Simulation summary

| Crystal | Space group | System | Theory | Result |
|---|---|---|---|---|
| Sr$_2$Zn$_2$O$_2$SeS | P3m1 | valence-band holes | HSE06 + spin-orbit coupling | highest power factor over relaxation time (with a coefficient of at least 100 microvolt per K, 600 K) 7.5 ×10¹⁰ W/(m K² s) |
| BaGe$_2$As$_2$ | P4$_2$mc | shear strain of +3% between the [001] and [100] directions | PET-OMAD-S (machine-learned potential) | energy relative to the unstrained cell 2.036 meV/atom; shear stress 0.840 GPa |
| ScTi2NiCu2Al3 | Amm2 | - | DFT-r2SCAN | absorption of a small sphere in water (400 to 700 nm) 16 μm²/μm³; absorption of a small sphere in water (700 to 1350 nm) 5.3 μm²/μm³ |
| Sr2Pd6AuGe | C2/m | - | DFT-r2SCAN | volume 21.0 Å³/atom |
| AlF3 | Pm-3m | (110) surface, ending in half a plane of F over AlF, from the bulk band edges | DFT-r2SCAN | surface electron affinity 4.33 eV |
| IrPTe | Pmn2$_1$ | - | SOGGA | theoretical smallest direct gap 1.129 eV |
| C9H7ClN2O2 | P-1 | - | r²SCAN+rVV10 | mean Bader charge (C) 0.12 e; mean Bader charge (O) -0.54 e; mean Bader charge (N) -0.50 e; mean Bader charge (Cl) -0.25 e |
| Sc$_2$IrGa$_8$ | P4/mmm | - | DFT-r2SCAN | states at the Fermi level 0.32 per eV per atom |